formula  functional  remark  specific heat capacity in the harmonic approximation at 100 K [J/(g K)]  specific heat capacity in the harmonic approximation at 150 K [J/(g K)]  specific heat capacity in the harmonic approximation at 200 K [J/(g K)]  specific heat capacity in the harmonic approximation at 250 K [J/(g K)]  specific heat capacity in the harmonic approximation at 300 K [J/(g K)]  specific heat capacity in the harmonic approximation at 400 K [J/(g K)]
melt-quenched amorphous Hf<sub>0.36</sub>Zr<sub>0.28</sub>Y<sub>0.2</sub>Sc<sub>0.16</sub>O<sub>1.82</sub>  r2SCAN+rVV10  a learned potential made the glass  0.151  0.233  0.296  0.343  0.376  0.417
melt-quenched amorphous Ge<sub>0.18</sub>As<sub>0.41</sub>Te<sub>0.41</sub>  r2SCAN+rVV10  a learned potential made the glass  0.191  0.223  0.237  0.245  0.249  0.253
a-Ni<sub>0.6</sub>Fe<sub>0.15</sub>B<sub>0.25</sub>  r2SCAN meta-GGA  a learned potential made the glass  0.230  0.330  0.392  0.432  0.458  0.488
melt-quenched amorphous Ge<sub>0.22</sub>As<sub>0.14</sub>Te<sub>0.11</sub>Se<sub>0.53</sub>  r2SCAN+rVV10  a learned potential made the glass  0.209  0.249  0.270  0.281  0.287  0.294